compound & symmetry & theory & HSE06+SOC band gap of the bands used (negative for band overlap) [eV] \\
\hline
ordered HfTe$_{0.75}$Se$_{1.25}$ & #6 & r2SCAN's bands fitted to HSE06's (with spin-orbit coupling) & 0.27 \\